{"compound": "GaNi₂La₆", "space_group": "Immm, No. 71", "method": "DFT-r2SCAN", "average atomic basin volume of lanthanum from Bader analysis [Å³]": 29.3, "average atomic basin volume of nickel from Bader analysis [Å³]": 23.7, "average atomic basin volume of gallium from Bader analysis [Å³]": 35.3}
{"compound": "FeRbF₃", "space_group": "Cmmm, No. 65", "method": "r²SCAN+U", "average atomic basin volume of rubidium from Bader analysis [Å³]": 22.2, "average atomic basin volume of iron from Bader analysis [Å³]": 9.4, "average atomic basin volume of fluorine from Bader analysis [Å³]": 13.7}
{"compound": "C₉H₄BrNS₃", "space_group": "C2/c, No. 15", "method": "r²SCAN+rVV10", "average atomic basin volume of carbon from Bader analysis [Å³]": 10.8, "average atomic basin volume of hydrogen from Bader analysis [Å³]": 6.3, "average atomic basin volume of nitrogen from Bader analysis [Å³]": 22.9, "average atomic basin volume of sulfur from Bader analysis [Å³]": 25.0, "average atomic basin volume of bromine from Bader analysis [Å³]": 33.3}
{"compound": "LaZrRh", "space_group": "P4/nmm", "method": "DFT-r2SCAN", "average atomic basin volume of lanthanum from Bader analysis [Å³]": 26.5, "average atomic basin volume of zirconium from Bader analysis [Å³]": 16.4, "average atomic basin volume of rhodium from Bader analysis [Å³]": 31.3}
{"compound": "HfNbV", "space_group": "Imma", "method": "DFT-r2SCAN", "average atomic basin volume of hafnium from Bader analysis [Å³]": 17.2, "average atomic basin volume of niobium from Bader analysis [Å³]": 21.5, "average atomic basin volume of vanadium from Bader analysis [Å³]": 16.1}
{"compound": "PtCd₂Li₃O₆", "space_group": "C2/m, No. 12", "method": "DFT-r2SCAN", "average atomic basin volume of lithium from Bader analysis [Å³]": 3.2, "average atomic basin volume of cadmium from Bader analysis [Å³]": 14.2, "average atomic basin volume of platinum from Bader analysis [Å³]": 11.6, "average atomic basin volume of oxygen from Bader analysis [Å³]": 13.6}
{"compound": "In₄S₃", "space_group": "Pnnm, No. 58", "method": "r²SCAN+rVV10", "average atomic basin volume of indium from Bader analysis [Å³]": 23.3, "average atomic basin volume of sulfur from Bader analysis [Å³]": 28.0}
{"compound": "ZnIrScY", "space_group": "F4̄3m, No. 216", "method": "DFT-r2SCAN", "average atomic basin volume of yttrium from Bader analysis [Å³]": 14.4, "average atomic basin volume of scandium from Bader analysis [Å³]": 11.4, "average atomic basin volume of iridium from Bader analysis [Å³]": 30.9, "average atomic basin volume of zinc from Bader analysis [Å³]": 20.1}
{"compound": "Sn₆Fe₆La", "space_group": "P6/mmm, No. 191", "method": "DFT-r2SCAN", "average atomic basin volume of lanthanum from Bader analysis [Å³]": 20.6, "average atomic basin volume of iron from Bader analysis [Å³]": 14.1, "average atomic basin volume of tin from Bader analysis [Å³]": 22.1}
{"compound": "Zn₈Au₂Rh", "space_group": "C2/m, No. 12", "method": "DFT-r2SCAN", "average atomic basin volume of rhodium from Bader analysis [Å³]": 18.9, "average atomic basin volume of gold from Bader analysis [Å³]": 21.9, "average atomic basin volume of zinc from Bader analysis [Å³]": 13.3}
{"compound": "In₆Ir₄La", "space_group": "I4̄2m, No. 121", "method": "DFT-r2SCAN", "average atomic basin volume of lanthanum from Bader analysis [Å³]": 23.0, "average atomic basin volume of iridium from Bader analysis [Å³]": 23.4, "average atomic basin volume of indium from Bader analysis [Å³]": 20.7}
{"compound": "CoNiCuSe₄", "space_group": "Imma, No. 74", "method": "DFT-r2SCAN", "average atomic basin volume of copper from Bader analysis [Å³]": 14.9, "average atomic basin volume of nickel from Bader analysis [Å³]": 10.5, "average atomic basin volume of cobalt from Bader analysis [Å³]": 10.2, "average atomic basin volume of selenium from Bader analysis [Å³]": 22.5}
{"compound": "HgCaK₂Cl₆", "space_group": "R3, No. 146", "method": "r²SCAN+rVV10", "average atomic basin volume of potassium from Bader analysis [Å³]": 22.8, "average atomic basin volume of calcium from Bader analysis [Å³]": 12.9, "average atomic basin volume of mercury from Bader analysis [Å³]": 19.5, "average atomic basin volume of chlorine from Bader analysis [Å³]": 33.9}
{"compound": "MgIn12Ga7", "space_group": "R-3", "method": "DFT-r2SCAN", "average atomic basin volume of magnesium from Bader analysis [Å³]": 7.0, "average atomic basin volume of indium from Bader analysis [Å³]": 25.9, "average atomic basin volume of gallium from Bader analysis [Å³]": 21.6}
{"compound": "C₇H₁₁LaN₁₀O₆", "space_group": "I2₁2₁2₁, No. 24", "method": "r²SCAN+rVV10", "average atomic basin volume of lanthanum from Bader analysis [Å³]": 17.9, "average atomic basin volume of carbon from Bader analysis [Å³]": 8.1, "average atomic basin volume of oxygen from Bader analysis [Å³]": 17.2, "average atomic basin volume of nitrogen from Bader analysis [Å³]": 13.6, "average atomic basin volume of hydrogen from Bader analysis [Å³]": 3.0}
{"compound": "Cs2AuCl", "space_group": "Cmcm", "method": "r²SCAN+rVV10", "average atomic basin volume of cesium from Bader analysis [Å³]": 39.5, "average atomic basin volume of gold from Bader analysis [Å³]": 39.1, "average atomic basin volume of chlorine from Bader analysis [Å³]": 39.4}
{"compound": "IrPdNa₂F₈", "space_group": "P1̄, No. 2", "method": "DFT-r2SCAN", "average atomic basin volume of sodium from Bader analysis [Å³]": 8.3, "average atomic basin volume of palladium from Bader analysis [Å³]": 18.2, "average atomic basin volume of iridium from Bader analysis [Å³]": 12.2, "average atomic basin volume of fluorine from Bader analysis [Å³]": 15.0}
{"compound": "AlCu₂BiS₄", "space_group": "I4̄2m, No. 121", "method": "DFT-r2SCAN", "average atomic basin volume of bismuth from Bader analysis [Å³]": 25.8, "average atomic basin volume of copper from Bader analysis [Å³]": 14.4, "average atomic basin volume of aluminum from Bader analysis [Å³]": 5.3, "average atomic basin volume of sulfur from Bader analysis [Å³]": 27.1}
{"compound": "NbS₂", "space_group": "Cmcm, No. 63", "method": "r²SCAN+rVV10", "average atomic basin volume of niobium from Bader analysis [Å³]": 12.6, "average atomic basin volume of sulfur from Bader analysis [Å³]": 23.1}
{"compound": "Hf4Fe3Al16", "space_group": "P4/mmm", "method": "DFT-r2SCAN", "average atomic basin volume of hafnium from Bader analysis [Å³]": 16.2, "average atomic basin volume of iron from Bader analysis [Å³]": 29.2, "average atomic basin volume of aluminum from Bader analysis [Å³]": 13.4}
{"compound": "La₃Ge₃Br₂", "space_group": "C2/m, No. 12", "method": "r²SCAN+rVV10", "average atomic basin volume of lanthanum from Bader analysis [Å³]": 23.4, "average atomic basin volume of germanium from Bader analysis [Å³]": 27.5, "average atomic basin volume of bromine from Bader analysis [Å³]": 32.6}
{"compound": "Co2PdZn8", "space_group": "Immm", "method": "DFT-r2SCAN", "average atomic basin volume of cobalt from Bader analysis [Å³]": 13.3, "average atomic basin volume of palladium from Bader analysis [Å³]": 17.6, "average atomic basin volume of zinc from Bader analysis [Å³]": 13.1}
{"compound": "Ni₅Nd₂B₄", "space_group": "C2/m, No. 12", "method": "DFT-r2SCAN", "average atomic basin volume of neodymium from Bader analysis [Å³]": 18.1, "average atomic basin volume of nickel from Bader analysis [Å³]": 12.8, "average atomic basin volume of boron from Bader analysis [Å³]": 8.8}
{"compound": "HfAgIn2", "space_group": "P4/mmm", "method": "DFT-r2SCAN", "average atomic basin volume of hafnium from Bader analysis [Å³]": 16.6, "average atomic basin volume of silver from Bader analysis [Å³]": 21.0, "average atomic basin volume of indium from Bader analysis [Å³]": 22.1}